First-principles data

compound, space group, case, functional, remark, result
TiTa(PO4)3, R3c, negative charge carriers (e⁻), HSE06 with spin–orbit coupling, "The electrons are so heavy that they may hop rather than move in bands, which the calculation assumes", highest power factor over relaxation time (300 K) 7.8 ×10¹⁰ W/(m K² s); highest power factor over relaxation time (600 K) 7.0 ×10¹⁰ W/(m K² s); highest power factor over relaxation time (900 K) 6.1 ×10¹⁰ W/(m K² s)
La2Mg3Pt2Al, Cm, -, r2SCAN, -, nearest neighbours (Pt–Al) 2.64 Å; nearest neighbours (Mg–Pt) 2.69 Å; nearest neighbours (La–Pt) 2.87 Å
Sr2Co(PO4)2, P2_1/c, -, r²SCAN+U, -, elastic constant (C11) 142 GPa; elastic constant (C12) 46.0 GPa; elastic constant (C13) 59.0 GPa; elastic constant (C22) 111 GPa; elastic constant (C23) 51.6 GPa; elastic constant (C33) 134 GPa
LuCuSn, P63mc, -, r2SCAN, "metallic, and in good metals electrons carry most of the heat", electronic thermal conductivity by Wiedemann Franz at 300 K 40 W/(m K); bulk over shear modulus 1.45; longitudinal sound speed 4.19 km/s; transverse sound speed 2.51 km/s; mean sound speed 2.78 km/s; Debye temperature 303 K; minimum lattice thermal conductivity 0.69 W/(m K)